Calculated properties

NbVCo (space group Imma) / r2SCAN + SOC / orbital moments (spins along b, Co) 0.038 μB
monoclinic IrGaO4 (space group P21/c) / r2SCAN meta-GGA / resistivity times mean free path along worst axis 438 ×10⁻¹⁶ Ω m²
monoclinic Rh2Y3Si4 (space group C2/m) / r2SCAN meta-GGA (remark: metallic, and in good metals electrons carry most of the heat) / bulk over shear modulus 1.79 / longitudinal sound speed 5.92 km/s / transverse sound speed 3.35 km/s / mean sound speed 3.72 km/s / Debye temperature 418 K / minimum lattice thermal conductivity 1.0 W/(m K)
orthorhombic Ni4DySi (space group Cmmm) / r2SCAN meta-GGA (remark: metallic, and in good metals electrons carry most of the heat) / bulk over shear modulus 2.17 / longitudinal sound speed 5.58 km/s / transverse sound speed 2.98 km/s / mean sound speed 3.33 km/s / Debye temperature 419 K / minimum lattice thermal conductivity 1.1 W/(m K)
rutile SnO2 (space group P42/mnm), (100) surface, ending in O over Sn / r2SCAN meta-GGA / surface energy 1.46 J/m²
stannite copper cobalt tin selenide / r2SCAN meta-GGA / elastic constant (C11) 87.3 GPa / elastic constant (C12) 56.0 GPa / elastic constant (C13) 53.0 GPa / elastic constant (C33) 86.0 GPa / elastic constant (C44) 36.3 GPa / elastic constant (C66) 39.7 GPa
tetragonal RhCrAlO6 (space group P42nm), 300 K / r2SCAN meta-GGA / lattice thermal conductivity (a) 18 W/(m K) / lattice thermal conductivity (b) 18 W/(m K) / lattice thermal conductivity (c) 24 W/(m K)
orthorhombic SnRb2O2 (space group P212121) / r2SCAN meta-GGA / shear modulus 14 GPa / Young's modulus 35 GPa
hafnon (hafnium silicate), -1% [001] uniaxial strain / GGA-PBEsol (remark: doubtful: two programs disagree under PBEsol) / hole mass (harmonic mean over directions) 2.173 m_e
orthorhombic aluminum vanadate (AlVO4) (space group Pnc2) / r2SCAN meta-GGA / switching barrier upper bound 356 meV/atom / ideal switching field upper bound 233 MV/cm / non-polar reference's energy above the crystal 356 meV/atom
YbLuRh4 (space group F-43m) / r2SCAN meta-GGA / states at the Fermi level per eV per atom of its element (Yb 5d) 0.17 / states at the Fermi level per eV per atom of its element (Yb 4f) 5.10 / states at the Fermi level per eV per atom of its element (Lu 5d) 0.20 / states at the Fermi level per eV per atom of its element (Lu 4f) 0.002 / states at the Fermi level per eV per atom of its element (Rh 4d) 0.68
triclinic Cu2MgP2O8 (space group P1) / r2SCAN+U / magnetic moment 0.00 μB per atom